Computed values

1. Sc4S3 (R-3m): r2SCAN ρ_calc 3.44 g/cc, decomposition energy (negative if stable) 8 meV per atom, atomisation energy per atom 5.38 eV atom⁻¹, density of states at the Fermi level 0.49 per eV per atom